Calculated properties

YGaGe2 [P4/mmm] | hybrid DFT (HSE06) | unit cell volume (Z = 1) 78.41 Å³
orthorhombic CaZrO3 [Pnma] | r²SCAN+rVV10 | cell volume (Z = 4) 256.0 Å³
Pd6CuAuIn2 [P-1] | hybrid DFT (HSE06) | volume of the unit cell 317.2 Å³ | number of formula units Z 2
HgCd4STe4 [I-4] | Stillinger-Weber (force field) | cell volume V 638.0 Å³ | number of formula units Z 2